Computed values

Task: estimate the DFT-r2SCAN result for Fe2 Ga1 Mn1 (space group P4/mmm).
Answer: total magnetic moment 8.15 μB per formula unit